* CrMoPt6 [P-6m2]: r2SCAN+rVV10 unit cell volume (Z = 1) 119.4 Å³, volume per atom 14.92 Å³
* Hf2ZrGa3Al6 [Fmmm]: DFT-HSE06 cell volume V 829.6 Å³, number of atoms in the cell 48
* AuCuIn2Bi4 [P3m1]: PET-OMat-S (machine-learned potential) unit-cell volume 228.1 Å³, number of atoms in the cell 8, volume per atom 28.51 Å³
* orthorhombic CsCaI3 [Pnma]: r2SCAN+rVV10 cell volume 891.4 Å³, number of formula units Z 4
* HfSiC2 [P6_3mc]: DFT-PBE unit-cell volume 104.8 Å³, number of formula units Z 2
* RaOs2F12 [P-1]: r2SCAN+rVV10 unit cell volume (Z = 1) 212.7 Å³
* AgInS2O8 [C2/m]: DFT-HSE06 cell volume (Z = 2) 347.7 Å³
* TiCoPo [F-43m]: DFT-r2SCAN volume of the conventional unit cell (12 atoms) 224.8 Å³
* Ni3Au [I4/mmm]: DFT-PBEsol cell volume 193.0 Å³, number of formula units Z 4
* SnHg2Be3Se6 [C2]: DFT-PBEsol unit cell volume (24 atoms) 608.9 Å³
* Hf4CoP [P4/mcc]: DFT-PBEsol cell volume (Z = 2) 209.6 Å³
* Rb2CrSnCl6 [P-1]: r2SCAN+rVV10 unit cell volume (20 atoms) 549.0 Å³